Simulation summary

B2 AlIr was studied in M06-SX, where its volume equals 13 Å³ per atom. Zr2MnIr3 (R-3m) was studied in r²SCAN, where its mean Bader charge (Zr) equals 1.67 e, its mean Bader charge (Mn) equals 0.58 e and its mean Bader charge (Ir) equals -1.31 e. Within r²SCAN, the (110) surface plane of CaP2Si (I-42d, no. 122) (outermost layer P, subsurface CaSi) is found to have an outer atoms move out from slab middle (P) of 0.19 Å. Within r2SCAN+rVV10, the (103) surface of BaAu2S2 (I41/amd) (ending in half a plane of Au over S) is found to have a surface energy of 0.6 J/m². IO5Sr2 (C2, no. 5) was studied in r²SCAN, where its electron effective mass equals 2.70 electron masses. Ag2CdS3SeSi (Pmn21, no. 31) (element: S) was studied in the Bethe-Salpeter equation for an X-ray absorption spectrum (on r2SCAN's bands) (remark: at one of S's 2 sites), where its cross-section at the first peak of the S K edge by the Bethe-Salpeter equation equals 0.28 Mb. GeHf7O32Zr8 (I-42m, no. 121) was studied in HSE06, where its density equals 8.09 g/cm³ and its energy above competing phases equals 44 meV/atom. The (110) surface plane of BaCa3Se4 (P4/mmm, no. 123) (film thickness 6.1 Å) was studied in r²SCAN, where its surface ionization energy equals 4.5 eV. MoO6Sr2Y (C2/m, no. 12) was studied in r2SCAN+U, where its formation energy equals -3.1 eV per atom. BeCu2O3 (Pmmn, no. 59) was studied in r2SCAN+U+rVV10, where its magnetic moment equals 0.0 μB per atom. Within HSE06 + spin-orbit coupling, holes in NH4In(HPO3)2 (P63mc) is found to have a highest power factor over relaxation time (300 K) of 8.2 ×10¹⁰ W/(m K² s), a highest power factor over relaxation time (600 K) of 14 ×10¹⁰ W/(m K² s) and a highest power factor over relaxation time (900 K) of 16 ×10¹⁰ W/(m K² s). Within r²SCAN, PdRh3Te6 (R3) is found to have a shear modulus of 29.7 GPa, a Young's modulus of 80.8 GPa, a Poisson ratio of 0.36, a density of 8.28 g/cm³, a hydrostatic bulk modulus of 95.2 GPa and a universal anisotropy index of 0.50. Ta3Cr8Al (P3m1) was studied in HSE06, where its theoretical band gap equals 0.0 eV. Mn3Cr2Si3O12 (Ia-3d) was studied in r2SCAN+U, where its mean Bader charge (Mn) equals 1.59 e, its mean Bader charge (Cr) equals 1.94 e, its mean Bader charge (Si) equals 3.30 e and its mean Bader charge (O) equals -1.55 e. BBaF2GaO3 (P63/m, no. 176) was studied in r²SCAN, where its field gradient Vzz (O) equals 7.20 ×10²¹ V/m², its field gradient's asymmetry (O) equals 0.04, its quadrupole coupling size (O) equals 4.46 MHz, its highest NQR line (O) equals 1.34 MHz, its field gradient Vzz (F) equals 6.16 ×10²¹ V/m² and its field gradient's asymmetry (F) equals 0.00. Within r²SCAN, the (10-10) surface plane of Ni3Sn-type InTi3 (outermost layer TiIn, subsurface 2 Ti) is found to have a surface energy of 1.8 J/m². Ti2Mo (Pnma) was studied in r²SCAN, where its mean interband ε2 from 800 to 2500 nm equals 52. NbPtZr2 (Ama2, no. 40) was studied in r²SCAN, where its shear modulus equals 65.5 GPa, its Young's modulus equals 173 GPa, its Poisson ratio equals 0.32, its density equals 10.2 g/cm³, its hydrostatic bulk modulus equals 163 GPa and its universal anisotropy index equals 0.57. BaGaGe (P63/mmc, no. 194) was studied in r²SCAN (remark: has imaginary modes), where its most imaginary phonon frequency equals -16 cm-1 and its highest phonon frequency equals 237 cm-1. Within r²SCAN, a V3Pt/diamond(100) Schottky junction is found to have an interface energy of 3.49 J/m². Cd5Cl12Sr (C2/m, no. 12) was studied in r2SCAN+rVV10, where its energy above hull equals 31 meV/atom, its cohesive energy equals 3.00 eV/atom and its density equals 3.87 g/cm³. Pt3AgB (C2/m) was studied in r²SCAN, where its reflectance (450 nm) equals 48 %, its reflectance (550 nm) equals 57 %, its reflectance (633 nm) equals 62 % and its reflectance (650 nm) equals 62 %. InS4SiTl (Pnma, no. 62) was studied in r2SCAN+rVV10, where its nearest neighbours (Si–S) equals 2.11 Å, its nearest neighbours (In–S) equals 2.41 Å and its nearest neighbours (Tl–S) equals 3.09 Å. Within r²SCAN, Ga2MnS3Te (P1, no. 1) is found to have a bulk over shear modulus of 1.89, a longitudinal sound speed of 4.16 km/s, a transverse sound speed of 2.32 km/s, a mean sound speed of 2.58 km/s, a Debye temperature of 265 K and a minimum lattice thermal conductivity of 0.58 W/(m K).